We ran AM05 on TaZrCrMo3 (space group R3m) and found that its unit cell volume (hexagonal axes) is 294.2 Å³ and its number of formula units Z is 3.

We ran r2SCAN+U on Ca2TiVO6 (space group P21/c) and found that its unit-cell volume (20 atoms) is 219.4 Å³.

When RbKTeF6 (space group P3) is calculated with r²SCAN, the unit cell volume (Z = 1) is 151.2 Å³.

We ran r2SCAN+rVV10 on TlAg3F6 (space group P21/c) and found that its unit cell volume (Z = 2) is 295.0 Å³ and its volume per atom is 14.75 Å³.

We ran WC on antifluorite Mg2Ge (space group Fm-3m) and found that its unit cell volume (Z = 4) is 259.2 Å³.

When Ge3STe2 (space group Cm) is calculated with r²SCAN, the cell volume (Z = 2) is 311.8 Å³.

When PtNiSi (space group Amm2) is calculated with GGA-PBEsol, the cell volume V is 231.3 Å³ and the number of atoms in the cell is 18.

We ran r2SCAN+D3(BJ) on gray selenium (Se) (remark: doubtful: it relaxed to a cell whose proportions differ from the given one's by over 8%) and found that its unit-cell volume is 81.03 Å³, its number of atoms in the cell is 3 and its volume per atom is 27.01 Å³.

When SrMgPt2Zn2 (space group P-3m1) is calculated with r²SCAN, the cell volume (Z = 1) is 119.2 Å³ and the volume per atom is 19.86 Å³.

When MgSi5 (space group P31m) is calculated with r²SCAN, the conventional cell volume (Z = 12) is 1432 Å³.

We ran r²SCAN on Sn4SeSTe2 (space group P4/mmm) and found that its cell volume V is 234.6 Å³, its number of formula units Z is 1 and its volume per atom is 29.32 Å³.

We ran r²SCAN on Cu3SbSe4 (space group I-42m) and found that its unit cell volume is 362.1 Å³ and its number of atoms in the cell is 16.